Calculated properties

[r²SCAN+rVV10 with HSE06 band edges] AlInN2 (110) [Pmc2_1] [wurtzite (10-10)]/germanium disulfide (001) [P2_1/c]: VBO (AlInN2 − GeS2) = 0.97 eV, CBO (AlInN2 − GeS2) = 0.03 eV
[r²SCAN+rVV10 with HSE06 band edges] F-43m ZnSe(110) on P-4m2 AlInP2(100) [zincblende (110)]: VBO (ZnSe − AlInP2) = -0.358 eV, CBO (ZnSe − AlInP2) = -0.204 eV
[r²SCAN+rVV10 with HSE06 band edges] P63/mmc CuAlO2(11-20) on Pbca HfO2(011): VBO (CuAlO2 − HfO2) = 1.70 eV, CBO (CuAlO2 − HfO2) = -0.81 eV
[r²SCAN+rVV10 with HSE06 band edges] cesium azide (112) [I4/mcm]/barium cerate (001) [Pnma]: VBO (CsN3 − BaCeO3) = -0.665 eV, CBO (CsN3 − BaCeO3) = 0.838 eV
[r²SCAN+rVV10 with HSE06 band edges] barium magnesium fluoride (010) [Cmc2_1]/strontium pyrotantalate (010) [Cmcm]: VBO (BaMgF4 − Sr2Ta2O7) = -2.79 eV, CBO (BaMgF4 − Sr2Ta2O7) = 2.32 eV
[r²SCAN+rVV10 with HSE06 band edges] I41/amd TiO2(101) on P-3m1 SnS2(0001): VBO (TiO2 − SnS2) = -1.15 eV, CBO (TiO2 − SnS2) = 0.155 eV
[r²SCAN+rVV10 with HSE06 band edges] scandium oxysulfide (0001) [P6_3/mmc]/potassium sulfide (111) [Fm-3m]: VBO (Sc2O2S − K2S) = -0.37 eV, CBO (Sc2O2S − K2S) = -0.48 eV
[r²SCAN+rVV10 with HSE06 band edges] copper aluminum ditelluride (001) [I-42d]/Sr4P2O (110) [I4/mmm]: VBO (CuAlTe2 − Sr4P2O) = -0.751 eV, CBO (CuAlTe2 − Sr4P2O) = -0.546 eV
[r²SCAN+rVV10 with HSE06 band edges] Zr2N2S (0001) [P6_3/mmc]/barium bismuthate (20-1) [C2/m]: VBO (Zr2N2S − BaBiO3) = 0.68 eV, CBO (Zr2N2S − BaBiO3) = 1.52 eV